* Ga₃AlO₆ in R-3, #148: r²SCAN lattice thermal conductivity along the a axis at room temperature from the Boltzmann transport equation with r2SCAN 11.47 W/m·K, lattice thermal cond. κ_latt ∥ b (T = 300 K, r2SCAN, Boltzmann eq.) 11.47 W/m·K, κ_ph ∥ c (300 K, BTE, r2SCAN) 14.64 W/m·K, thermal-conductivity-weighted median phonon mean free path at room temperature from r2SCAN BTE calculations 84.3 nm, lattice contribution to the thermal conductivity at room temperature (directional average, single isotope per element, r2SCAN + BTE) 12.61 W/m·K, 4-phonon to total scattering rate ratio for heat-carrying modes (phonon BTE, r2SCAN, 300 K) 4.0 %
* SrAs₂P in C2/m, #12: r2SCAN+rVV10 (remark: without scattering by electrons) lattice thermal conductivity along the a axis at room temperature from the Boltzmann transport equation with r2SCAN 4.14 W/m·K, lattice thermal cond. κ_latt ∥ b (T = 300 K, r2SCAN, Boltzmann eq.) 3.04 W/m·K, κ_ph ∥ c (300 K, BTE, r2SCAN) 2.41 W/m·K, lattice contribution to the thermal conductivity at room temperature (directional average, single isotope per element, r2SCAN + BTE) 3.09 W/m·K, maximum directional lattice thermal conductivity at room temperature from the Boltzmann transport equation with r2SCAN 4.14 W/m·K
* PdSi₆₄ in P-43m, #215: r²SCAN lattice thermal conductivity along the a axis at room temperature from the Boltzmann transport equation with r2SCAN 7.67 W/m·K, lattice thermal cond. κ_latt ∥ b (T = 300 K, r2SCAN, Boltzmann eq.) 7.67 W/m·K, κ_ph ∥ c (300 K, BTE, r2SCAN) 7.67 W/m·K, thermal-conductivity-weighted median phonon mean free path at room temperature from r2SCAN BTE calculations 11.1 nm, lattice contribution to the thermal conductivity at room temperature (directional average, single isotope per element, r2SCAN + BTE) 7.83 W/m·K, r2SCAN four-phonon scattering fraction for heat-carrying modes at room temperature 7.1 %
* Al₄As₂O₉ in Pbam, #55: r²SCAN lattice thermal conductivity along the a axis at room temperature from the Boltzmann transport equation with r2SCAN 12.68 W/m·K, lattice thermal cond. κ_latt ∥ b (T = 300 K, r2SCAN, Boltzmann eq.) 16.04 W/m·K, κ_ph ∥ c (300 K, BTE, r2SCAN) 21.44 W/m·K, thermal-conductivity-weighted median phonon mean free path at room temperature from r2SCAN BTE calculations 105.4 nm, lattice contribution to the thermal conductivity at room temperature (directional average, single isotope per element, r2SCAN + BTE) 16.78 W/m·K, 4-phonon to total scattering rate ratio for heat-carrying modes (phonon BTE, r2SCAN, 300 K) 3.0 %
* CaTe3O8 in C2/c: r²SCAN lattice thermal conductivity along the a axis at room temperature from the Boltzmann transport equation with r2SCAN 3.75 W/m·K, lattice thermal cond. κ_latt ∥ b (T = 300 K, r2SCAN, Boltzmann eq.) 2.67 W/m·K, κ_ph ∥ c (300 K, BTE, r2SCAN) 5.40 W/m·K, thermal-conductivity-weighted median phonon mean free path at room temperature from r2SCAN BTE calculations 31.9 nm, lattice contribution to the thermal conductivity at room temperature (directional average, single isotope per element, r2SCAN + BTE) 4.11 W/m·K, 4-phonon to total scattering rate ratio for heat-carrying modes (phonon BTE, r2SCAN, 300 K) 4.7 %
* Ce₆NbO₁₂ in R-3, #148: r²SCAN (remark: without scattering by electrons or spins; metallic, and in good metals electrons carry most of the heat; the lattice part leaves out scattering by electrons, so may be too high) lattice thermal conductivity along the a axis at room temperature from the Boltzmann transport equation with r2SCAN 4.67 W/m·K, lattice thermal cond. κ_latt ∥ b (T = 300 K, r2SCAN, Boltzmann eq.) 4.67 W/m·K, κ_ph ∥ c (300 K, BTE, r2SCAN) 5.63 W/m·K, lattice contribution to the thermal conductivity at room temperature (directional average, single isotope per element, r2SCAN + BTE) 4.99 W/m·K, maximum directional lattice thermal conductivity at room temperature from the Boltzmann transport equation with r2SCAN 5.63 W/m·K